Calculated properties

Formula, Space group, System, Method, Result
tetragonal Ag4CuMg3, I4/mmm, -, r2SCAN, dip position in the reflection spectrum 520 nm; reflectivity at the dip 57 %
tetragonal GeTe2, I-42d, -, r²SCAN+rVV10, Pugh's ratio B/G 1.71; longitudinal sound velocity 2.34 km/s; speed of sound (transverse waves) 1.34 km/s; average speed of sound 1.49 km/s; T_Debye 137 K; glass limit of κ_lat 0.27 W/(m K)
orthorhombic TeSO4, Ima2, -, GW (G0W0 from r²SCAN), calculated Eg 5.15 eV
monoclinic SnSr2F8, C2/m, electron carriers, HSE06 + SOC, thermoelectric power (TEP) at 600 K with doping of 1e+18 per cubic centimetre -544 uV/K; thermoelectric power (TEP) at 600 K with doping of 1e+19 per cubic centimetre -347 uV/K; thermoelectric power (TEP) at 600 K with doping of 1e+20 per cubic centimetre -163 uV/K; thermoelectric power (TEP) at 600 K with doping of 1e+21 per cubic centimetre -45 uV/K